First-principles data

| formula | functional | separation work [J/m²] | closest atomic contact across the interface [Å] | work function of Ra minus that of MnPt [eV] |
|---|---|---|---|---|
| bcc Ra (110) on top of L10 MnPt (110) | r²SCAN+rVV10 | 1.83 | 3.03 | -2.22 |